Computed values

BaCaLa2Se4 (P2/m) was studied in r2SCAN+rVV10, where its theoretical energy band gap equals 0.00 eV.
spinel MgV₂O₄ (Fd3̄m, no. 227) (+1.6% uniaxial deformation along [001]) was studied in PBEsol+SOC (remark: not the ground state), where its theoretical energy band gap equals 0.00 eV.
Within HSE06 hybrid DFT, Hf2NiSi2 (C2/m) (+2.4% biaxial strain in the (001) plane, other dimensions held) is found to have a theoretical energy band gap of 0.00 eV.
monoclinic CaPdAu₁₁ intermetallic (C2/m, no. 12) was studied in r2SCAN meta-GGA, where its theoretical energy band gap equals 0.00 eV.
A random mixed crystal of YTa₀.₅Nb₀.₅O₄ (C2/c, no. 15) was studied in HSE06 hybrid DFT, where its theoretical energy band gap equals 5.31 eV.
hexagonal Zr₄ZnGaN₂ (zirconium zinc gallium nitride) (P6̄m2, no. 187) was studied in r2SCAN meta-GGA, where its theoretical energy band gap equals 0.00 eV.
Within HSE06 hybrid DFT, hexagonal Y₄MnOS₆ (P6₃mc, no. 186) is found to have a theoretical energy band gap of 3.13 eV.
Within AM05, InGaAl2N4 (C2/m) is found to have a theoretical energy band gap of 2.07 eV.
Within HSE06 hybrid DFT, orthorhombic Ca₂NiPtP₂ (calcium nickel platinum phosphide) (Pmc2₁, no. 26) is found to have a theoretical energy band gap of 0.32 eV.
Within r2SCAN+rVV10, orthorhombic Ba₃TeSe₂ (Immm, no. 71) is found to have a theoretical energy band gap of 2.05 eV.
Within r2SCAN+rVV10, Sr3PBr3 (I4132) is found to have a theoretical energy band gap of 2.22 eV.
rhombohedral ordered Cd₀.₆Zn₀.₄S₀.₈Se₀.₂ (R3m, no. 160) (-0.5% uniaxial deformation along [112̄0]) was studied in PBE0+SOC, where its theoretical energy band gap equals 2.25 eV.